Simulation summary

| formula | space group | theory | volume [Å³ per atom] |
|---|---|---|---|
| Y2ONCl | I-4m2 | r2SCAN+D4 | 19.4 |
| Fe2IrTcO8 (iron iridium technetium oxide) | P2 | r2SCAN | 10.3 |
| Eu2CuS3 (europium copper sulfide) | Cmcm | PBE | 22.1 |
| Heusler ScPd2In | Fm-3m | PBEsol | 17.0 |